{"compound": "MnBr2", "space_group": "#164", "method": "r2SCAN", "largest atomic moment [μB]": 4.51, "magnetisation [T]": 0.00, "lead of parallel spins over the best other order [meV per magnetic atom]": -3, "observed": "ordered moment = 5 μB (trigonal, for Mn, 1.35 K)"}